DFT results

Ag2TeS3 (space group Cc), Ag on Te's site, in the growth that favours it most / r²SCAN with HSE06 band edges / defect formation energy at the valence band maximum (q = -3): 5.69 eV